Computed values

r2SCAN+rVV10 gives orthorhombic YGe (010) grown on orthorhombic Sb₂Se₃ (101) (remark: this method failed a lab check: work of separation) a work of separation of 1.38 J/m².

DFT-PBEsol gives D019 Co₃Mo [No. 194] (-2% uniaxial deformation along [1-100]) a calculated band gap of 0.00 eV.

DFT (r2SCAN) predicts that TiTcO4 [Pnc2] has a lead of the best altermagnetic order over the best other of -1.1 meV per magnetic atom.

DFT (LDA) predicts that B2 RhFe [Pm-3m] has a magnetic moment of 2.00 μB per atom. Experiment gives it a saturation moment per atom of 1.85 μB (CsCl-type, polycrystal, 52.0 at.% Rh; high-temperature ferromagnetic phase, extrapolated to 0 K, magnetization).